Calculated properties

Ca2MnCr2O8·2H2O (P-1) by r²SCAN+U shifted to the HSE06 gap → long-wavelength refractive index 1.96, optical dielectric constant 3.83, refractive index n (λ = 589 nm) 2.06, long-wavelength birefringence 0.090, birefringence at 589 nm 0.196, direct-transition absorption onset at α = 1 × 10⁴ cm⁻¹ 2.36 eV
lead neptunium oxide PbNp2O8 (C2/m) by DFT-r2SCAN → m_h at 6° to the (001) plane normal 1.3 m_0, effective hole mass along a direction 6° from the a axis 2.5 m_0, hole effective mass along [010] 3.1 m_0
Zr2Co (Pnma) by DFT-r2SCAN → minimum Zr–Co interatomic distance 2.47 angstrom
TiNbCP (P-3m1) by DFT-r2SCAN → unscreened Drude plasma energy 2.83 eV, lowest principal unscreened plasma frequency 2.77 eV, position of the lowest plasmon resonance 21.38 eV, solar absorptance α_s (opaque) 44 %, luminous transmittance T_lum for a 10 nm thin film 23 %, spectral extent of optical hyperbolicity 0.00 eV
1T-ZrTe2 (P-3m1) by r²SCAN+D4 → exfoliation energy (E_exf) 16.1 meV Å⁻², non-dispersion part of the exfoliation energy 6 meV Å⁻²
SnSeTe (Te content 10%) (Pnma), random mixed crystal by r²SCAN+rVV10 → enthalpy of mixing 4.9 meV atom⁻¹, Ω (regular solution model) 0.108 eV per shared site, crystallographic density D_x 6.06 g/cc, departure of the cell volume from Vegard's law (positive if larger) 0.3 %
samarium rhodium germanide SmRh6Ge4 (P-6m2) by DFT-r2SCAN → average partial charge on samarium by Bader partitioning 1.67 e, average partial charge on rhodium by Bader partitioning -0.46 e, average partial charge on germanium by Bader partitioning 0.27 e
Er3Si5(0001)/Si(111) interface with Ge substituted for Si, areal density 0.65 × 10¹⁴ cm⁻² by DFT-r2SCAN (remark: an idealized interface; this method failed its lab check) → E_seg (from bulk Si) -0.14 eV, energy to transfer the dopant from the Er3Si5 interior to the interface -0.02 eV, change in the conduction-band Schottky barrier with dopant segregation (doped − undoped) 0.00 eV
tantalum aluminum phosphide Ta4AlP (P4/mcc) by DFT-r2SCAN → shear modulus 99.2 GPa, Young's modulus 257 GPa, lateral contraction ratio ν 0.30, crystallographic density D_x 13.3 g/cc, B 209 GPa, universal anisotropy factor A_U 0.10
marcasite iron ditelluride by r²SCAN+SOC → spin splitting of the valence band 0.00 meV, α (VB spin splitting) 0.00 eV Å, spin-splitting energy ΔE (CB) 0.00 meV, CB spin-splitting coefficient α 0.00 eV Å
Sr2Au2Ga3 intermetallic (C2/m) by DFT-r2SCAN → (ρλ)_max (worst transport axis) 58.8 ×10⁻¹⁶ Ω m²
AlGaP (Al content 50%)/Al0.1875Ga0.8125P0.875Sb0.125 interface grown on Al0.5Ga0.5P(001) by HSE06+SOC → band offset CBM(Al0.1875Ga0.8125P0.875Sb0.125) − CBM(Al0.5Ga0.5P) 0.110 eV, band offset VBM(Al0.5Ga0.5P) − VBM(Al0.1875Ga0.8125P0.875Sb0.125) -0.664 eV, calculated energy gap of Al0.5Ga0.5P 2.233 eV, calculated energy gap of Al0.1875Ga0.8125P0.875Sb0.125 1.679 eV
yttrium magnesium rhodium boride Y2MgRh5B2 (P4/mbm) by DFT-r2SCAN → zz component of the B electric-field-gradient tensor in its principal axis system 0.33 ×10²¹ V/m², η of the EFG at B 0.44, modulus of the boron nuclear quadrupole coupling e²Qq/h 0.324 MHz, highest-frequency B NQR line 0.167 MHz
Au2HfGa (I4/mmm) by DFT-r2SCAN → (ρλ)_max (worst transport axis) 14.4 ×10⁻¹⁶ Ω m²
AlSiS (R-3m), p-type carriers by r²SCAN+SOC (remark: The undoped crystal's own electrons and holes change the coefficient by 10 μV/K or more up to 10¹⁸ per cm³ at 900 K, and the second set's often at heavier doping and lower temperature too. Those values hang on the gap, and on giving electrons and holes the same relaxation time. r2SCAN usually makes a gap too narrow. HSE06 gives these bands a gap of 1.47 eV) → S (600 K, doping 1e+18 cm⁻³) 585 μV/K, S (600 K, doping 1e+19 cm⁻³) 387 μV/K, S (600 K, doping 1e+20 cm⁻³) 190 μV/K, S (600 K, doping 1e+21 cm⁻³) 32 μV/K
Ba4PtAs (I4/mcm) by DFT-r2SCAN → elastic stiffness constant C11 49.9 GPa, elastic stiffness constant C12 9.3 GPa, elastic stiffness constant C13 12.5 GPa, elastic stiffness constant C33 60.6 GPa, elastic stiffness constant C44 5.1 GPa, elastic stiffness constant C66 4.8 GPa